formula & symmetry & theory & remark & result \\
\hline
half-Heusler NbCoSb & - & DFT (r2SCAN) & - & net moment 1.0 μB/formula unit \\
CdVO$_3$ & Cmcm, no. 63 & WC & other calculations of this phase find no net moment & magnetic moment 1.00 μB per formula unit \\
CsKCrF$_6$ & F$\bar{4}$3m, no. 216 & PW91 & another spin order may be lower & total spin moment 2.00 μB/formula unit \\
PbMn$_2$Cl$_6$ & P$\bar{3}$1m, no. 162 & revTPSS & other calculations of this phase find no net moment & M$_{tot}$ 10.00 μB per formula unit \\
Mn$_2$Fe$_4$CoNiPd$_4$ & Pmm2, no. 25 & hybrid DFT (HSE06) & another spin order may be lower & total spin moment 24.76 μB per formula unit \\
CaCo$_4$As$_2$ & P4$_2$/mnm, no. 136 & DFT (r2SCAN) & - & magnetic moment 6.56 μB/formula unit \\
KCoO$_2$ & P4$_1$2$_1$2, no. 92 & DFT (r2SCAN) & - & M$_{tot}$ 0.00 μB per formula unit \\
LiOsF$_6$ & R$\bar{3}$, no. 148 & DFT-LDA & doubtful: it relaxed to a cell whose proportions differ from the given one's by over 8%; other calculations of this phase find no net moment & M$_{tot}$ 3.00 μB per formula unit \\
Ag3RuCl6 & P2/m & r2SCAN+rVV10 & the magnetic order is undecided & net magnetic moment 0.93 μB per formula unit \\
TaWCo6 & P4/mmm & DFT-LDA & doubtful & net magnetic moment 0.00 μB per formula unit \\
Ba5Hg2C & I4/mmm & DFT (r2SCAN) & the magnetic order is undecided & total magnetic moment per formula unit 0.00 μB \\
Sc$_2$TeS$_2$ & R$\bar{3}$m, no. 166 & DFT (r2SCAN) & - & magnetic moment 0.00 μB/formula unit \\
Y$_4$C$_3$Br$_4$ & P$\bar{1}$, no. 2 & r2SCAN+D4 & - & magnetic moment 0.00 μB per formula unit \\
wurtzite-derived Mg$_2$PN$_3$ & - & DFT (r2SCAN) & - & magnetic moment per formula unit 0.00 μB \\
Rh$_2$NbSn & I4/mmm, no. 139 & DFT (r2SCAN) & the magnetic order is undecided & net magnetic moment 0.6 μB per formula unit \\
InSnS$_2$ & R$\bar{3}$m, no. 166 & DFT (PBEsol) & - & total spin moment 0.00 μB/formula unit \\
CsGdSe2 & R-3m & HSE12s & other calculations of this phase find no net moment & net moment per formula unit 7.0 μB \\
Li$_2$LaPd$_2$As$_2$ & R$\bar{3}$m, no. 166 & DFT (r2SCAN) & - & net magnetisation per formula unit 0.00 Bohr magnetons \\
W$_2$Co$_{21}$B$_6$ & Fm$\bar{3}$m, no. 225 & DFT (r2SCAN) & the magnetic order is undecided & M$_{tot}$ 24.61 μB per formula unit \\
Cs$_2$Sn$_2$Se$_2$S$_3$ & R3, no. 146 & r2SCAN+rVV10 & - & total magnetic moment 0.00 μB/formula unit \\
TaVO$_5$ & P2$_1$/c, no. 14 & r2SCANh & - & net moment per formula unit 0.00 μB \\
CoSnCl$_5$F & P1, no. 1 & PBEsol+U & another spin order may be lower & magnetic moment per formula unit 3.00 μB \\
NbCo$_2$Si & Fm$\bar{3}$m, no. 225 & hybrid DFT (HSE06) & - & total magnetic moment 2.99 μB per formula unit \\
TiV$_3$W$_8$ & P$\bar{4}$m2, no. 115 & vdW-DF-C09 & another spin order may be lower & net magnetic moment 1.03 μB per formula unit \\